HfIr3/AlN(0001) Schottky contact by DFT-r2SCAN → interfacial energy 2.23 J/m^2